According to PBE+D3(BJ), hexagonal gold monoselenide [#194] has a cell volume V of 83.48 Å³ and a number of atoms in the cell of 4. According to PET-OMAD-S (machine-learned potential), cubic Ba2ZrTaO6 [#225] has a cell volume V of 563.3 Å³ and a number of formula units Z of 4. According to DFT (r2SCAN), orthorhombic LiGe2P3 [#36] has a cell volume V of 492.7 Å³ and a number of atoms in the cell of 24. According to PET-OMat-S (machine-learned potential), SrAsFeReO6 [R3] has a cell volume V (hexagonal axes) of 407.2 Å³ and a number of atoms in the cell of 30. At the DFT (r2SCAN) level, tetragonal Cu2NiSbS4 [#121] shows a cell volume V of 307.8 Å³ and a number of atoms in the cell of 16. At the LAK level, orthorhombic CoPdSi2 [#26] shows a cell volume V of 107.0 Å³ and a number of atoms in the cell of 8. At the GFN1-xTB (tight binding) level, germanium shows a cell volume V (8 atoms) of 195.0 Å³ and a volume per atom of 24.38 Å³. At the DFT (r2SCAN) level, Hf2WC3 [C2/m] shows a cell volume V of 278.6 Å³, a number of atoms in the cell of 24 and a volume per atom of 11.61 Å³. According to r2SCAN+rVV10, rhombohedral In3P [#166] has a cell volume V (hexagonal axes, Z = 3) of 289.4 Å³. At the SevenNet-0+D3(BJ) (machine-learned potential) level, aluminium antimonide shows a cell volume V of 233.4 Å³ and a number of formula units Z of 4. According to r2SCAN+SOC, hexagonal Ti2Sn [#194] has a cell volume V (Z = 2) of 108.9 Å³ and a volume per atom of 18.14 Å³. According to DFT (r2SCAN), BeInGaSnAs4 [I-4] has a cell volume V (Z = 2) of 381.4 Å³ and a volume per atom of 23.84 Å³.